formula; space group; theory; magnetic hardness parameter; bound on the energy product [kJ/m³]; spin magnetisation [T]
Ni2 Pt8 Zn1; C2/m; r²SCAN+SOC; 6.63; 14; 0.27
Ni2 Pd3 Pt3; Immm; r²SCAN+SOC; 2.07; 34; 0.41
Cr3 S2 Te2; C2/m; r²SCAN+SOC; 0.50; 119; 0.77